Simulation summary

crystal	space group	method	result
YWN3	C2/c	r²SCAN	unit cell volume 608.1 Å³; number of formula units Z 8; volume per atom 15.20 Å³
Ba4Sr3Co2O10	Immm	r²SCAN	unit cell volume 634.2 Å³; number of atoms in the cell 38; volume per atom 16.69 Å³
Hf5C4P	Immm	r²SCAN	unit cell volume (20 atoms) 271.5 Å³
LuYRh2	Fm-3m	PBEsol	unit cell volume (16 atoms) 299.7 Å³
marshite (CuI)	-	r2SCAN+D3	unit cell volume (Z = 4) 213.8 Å³
CuRhAs	P-62m	PBEsol	unit cell volume 126.4 Å³; number of formula units Z 3
Bi2O2Se	I4/mmm	HSE06	unit cell volume (Z = 2) 184.0 Å³; volume per atom 18.40 Å³
In8N4P2SbAs	Cm	r²SCAN	unit cell volume (Z = 2) 686.9 Å³; volume per atom 21.46 Å³
WCSe	Pmn21	PBE+D3(BJ)	unit cell volume 90.79 Å³; number of atoms in the cell 6
Cr3Au	Pm-3n	SevenNet-0 (machine-learned potential)	unit cell volume 108.5 Å³; number of atoms in the cell 8; volume per atom 13.56 Å³
Rb3RhO2	P41212	r²SCAN	unit cell volume 607.9 Å³; number of formula units Z 4
TlCeCr2O8	C2/m	r2SCAN+U	unit cell volume 438.2 Å³; number of formula units Z 2; volume per atom 18.26 Å³